{"compound": "Ba3Au3O", "space_group": "C2/m", "method": "r2SCAN", "energy above hull [meV/atom]": 70, "cohesive energy [eV/atom]": 4.04, "states at Fermi level [per eV per atom]": 0.62, "unenhanced Sommerfeld coefficient [mJ/(mol K²)]": 10.22, "density [g/cm³]": 7.94, "formation energy with spin-orbit coupling [eV/atom]": -1.271}
{"compound": "AsLaNiRhSb", "space_group": "P4/nmm", "method": "r2SCAN", "energy above hull [meV/atom]": 0.0, "cohesive energy [eV/atom]": 4.84, "states at Fermi level [per eV per atom]": 0.32, "unenhanced Sommerfeld coefficient [mJ/(mol K²)]": 3.80, "density [g/cm³]": 8.54, "formation energy with spin-orbit coupling [eV/atom]": -0.951}
{"compound": "AlGa5Y", "space_group": "P4/mmm", "method": "r2SCAN", "energy above hull [meV/atom]": 93, "cohesive energy [eV/atom]": 3.38, "states at Fermi level [per eV per atom]": 0.35, "unenhanced Sommerfeld coefficient [mJ/(mol K²)]": 5.81, "density [g/cm³]": 5.69}
{"compound": "CGaSc2Zr", "space_group": "P4/mmm", "method": "r2SCAN", "energy above hull [meV/atom]": 41, "cohesive energy [eV/atom]": 5.58, "states at Fermi level [per eV per atom]": 0.37, "unenhanced Sommerfeld coefficient [mJ/(mol K²)]": 4.40, "density [g/cm³]": 4.89}
{"compound": "AsO4Pt", "space_group": "I41md", "method": "r2SCAN", "energy above hull [meV/atom]": 152, "cohesive energy [eV/atom]": 4.12, "states at Fermi level [per eV per atom]": 0.26, "unenhanced Sommerfeld coefficient [mJ/(mol K²)]": 3.60, "density [g/cm³]": 8.55, "formation energy with spin-orbit coupling [eV/atom]": -0.810}
{"compound": "Ca4Cu3Sb8", "space_group": "P-4m2", "method": "r2SCAN+rVV10", "energy above hull [meV/atom]": 60, "cohesive energy [eV/atom]": 3.47, "states at Fermi level [per eV per atom]": 0.48, "unenhanced Sommerfeld coefficient [mJ/(mol K²)]": 16.9, "density [g/cm³]": 5.89, "formation energy with spin-orbit coupling [eV/atom]": -0.560}
{"compound": "Ag2Cl8KMo", "space_group": "P-1", "method": "r2SCAN+U+rVV10", "energy above hull [meV/atom]": 55, "states at Fermi level [per eV per atom]": 0.11, "unenhanced Sommerfeld coefficient [mJ/(mol K²)]": 3.0, "density [g/cm³]": 3.58}
{"compound": "AgGa2Y3", "space_group": "P4/mmm", "method": "r2SCAN", "energy above hull [meV/atom]": 75, "cohesive energy [eV/atom]": 4.03, "states at Fermi level [per eV per atom]": 0.64, "unenhanced Sommerfeld coefficient [mJ/(mol K²)]": 9.12, "density [g/cm³]": 6.15}
{"compound": "CoMoTi6", "space_group": "I4/mmm", "method": "r2SCAN", "energy above hull [meV/atom]": 64, "cohesive energy [eV/atom]": 4.88, "states at Fermi level [per eV per atom]": 1.02, "unenhanced Sommerfeld coefficient [mJ/(mol K²)]": 19.20, "density [g/cm³]": 5.73}
{"compound": "Pt5Ta3", "space_group": "P4/mmm", "method": "r2SCAN", "energy above hull [meV/atom]": 64, "cohesive energy [eV/atom]": 7.26, "states at Fermi level [per eV per atom]": 0.60, "unenhanced Sommerfeld coefficient [mJ/(mol K²)]": 11.28, "density [g/cm³]": 19.25, "formation energy with spin-orbit coupling [eV/atom]": -0.712}
{"compound": "AsCa2Pd", "space_group": "P21/m", "method": "r2SCAN", "energy above hull [meV/atom]": 136, "cohesive energy [eV/atom]": 3.78, "states at Fermi level [per eV per atom]": 0.58, "unenhanced Sommerfeld coefficient [mJ/(mol K²)]": 5.48, "density [g/cm³]": 4.53}
{"compound": "AsBiHf4P2", "space_group": "P-6m2", "method": "r2SCAN", "energy above hull [meV/atom]": 6, "cohesive energy [eV/atom]": 5.80, "states at Fermi level [per eV per atom]": 0.21, "unenhanced Sommerfeld coefficient [mJ/(mol K²)]": 3.92, "density [g/cm³]": 11.03, "formation energy with spin-orbit coupling [eV/atom]": -1.123}
{"compound": "Ni6ZnIn", "space_group": "P4/mmm", "method": "r2SCAN", "energy above hull [meV/atom]": 52, "cohesive energy [eV/atom]": 4.04, "states at Fermi level [per eV per atom]": 0.69, "unenhanced Sommerfeld coefficient [mJ/(mol K²)]": 13.04, "density [g/cm³]": 9.33}
{"compound": "Ni6SiAs", "space_group": "P4/mmm", "method": "r2SCAN", "energy above hull [meV/atom]": 35, "cohesive energy [eV/atom]": 4.71, "states at Fermi level [per eV per atom]": 0.47, "unenhanced Sommerfeld coefficient [mJ/(mol K²)]": 8.88, "density [g/cm³]": 8.76}
{"compound": "Ti3Au2", "space_group": "I4/mmm", "method": "r2SCAN", "energy above hull [meV/atom]": 66, "cohesive energy [eV/atom]": 4.56, "states at Fermi level [per eV per atom]": 0.48, "unenhanced Sommerfeld coefficient [mJ/(mol K²)]": 5.65, "density [g/cm³]": 10.38, "formation energy with spin-orbit coupling [eV/atom]": -0.400}
{"compound": "Au2Pd2Sn4Sr3", "space_group": "Immm", "method": "r2SCAN", "energy above hull [meV/atom]": 33, "cohesive energy [eV/atom]": 3.79, "states at Fermi level [per eV per atom]": 0.49, "unenhanced Sommerfeld coefficient [mJ/(mol K²)]": 12.6, "density [g/cm³]": 7.62, "formation energy with spin-orbit coupling [eV/atom]": -0.754}
{"compound": "Ag2CuGaZn", "space_group": "Imm2", "method": "r2SCAN", "energy above hull [meV/atom]": 73, "cohesive energy [eV/atom]": 2.79, "states at Fermi level [per eV per atom]": 0.26, "unenhanced Sommerfeld coefficient [mJ/(mol K²)]": 3.05, "density [g/cm³]": 8.88}
{"compound": "Nb2PtS5", "space_group": "C2/m", "method": "r2SCAN", "energy above hull [meV/atom]": 35, "cohesive energy [eV/atom]": 5.19, "states at Fermi level [per eV per atom]": 0.12, "unenhanced Sommerfeld coefficient [mJ/(mol K²)]": 2.32, "density [g/cm³]": 5.88, "formation energy with spin-orbit coupling [eV/atom]": -1.021}
{"compound": "Ag4InZn3", "space_group": "Immm", "method": "r2SCAN", "energy above hull [meV/atom]": 65, "cohesive energy [eV/atom]": 2.28, "states at Fermi level [per eV per atom]": 0.21, "unenhanced Sommerfeld coefficient [mJ/(mol K²)]": 4.00, "density [g/cm³]": 9.16}
{"compound": "Sc12MgIn3", "space_group": "P4/mmm", "method": "r2SCAN", "energy above hull [meV/atom]": 29, "cohesive energy [eV/atom]": 3.84, "states at Fermi level [per eV per atom]": 0.73, "unenhanced Sommerfeld coefficient [mJ/(mol K²)]": 27.7, "density [g/cm³]": 4.02}
{"compound": "AlCo3Ni12", "space_group": "P4/mmm", "method": "r2SCAN", "energy above hull [meV/atom]": 23, "cohesive energy [eV/atom]": 4.69, "states at Fermi level [per eV per atom]": 0.87, "unenhanced Sommerfeld coefficient [mJ/(mol K²)]": 32.6, "density [g/cm³]": 8.80}
{"compound": "HfP3Rh6Si", "space_group": "P-6", "method": "r2SCAN", "energy above hull [meV/atom]": 53, "cohesive energy [eV/atom]": 5.81, "states at Fermi level [per eV per atom]": 0.30, "unenhanced Sommerfeld coefficient [mJ/(mol K²)]": 7.7, "density [g/cm³]": 9.82, "formation energy with spin-orbit coupling [eV/atom]": -0.917}
{"compound": "Ir3TaTi2", "space_group": "Pmma", "method": "r2SCAN", "energy above hull [meV/atom]": 56, "cohesive energy [eV/atom]": 7.26, "states at Fermi level [per eV per atom]": 0.84, "unenhanced Sommerfeld coefficient [mJ/(mol K²)]": 11.82, "density [g/cm³]": 15.46, "formation energy with spin-orbit coupling [eV/atom]": -0.811}
{"compound": "FeRu5Ti6", "space_group": "Immm", "method": "r2SCAN", "energy above hull [meV/atom]": 9, "cohesive energy [eV/atom]": 6.08, "states at Fermi level [per eV per atom]": 0.22, "unenhanced Sommerfeld coefficient [mJ/(mol K²)]": 6.4, "density [g/cm³]": 8.29}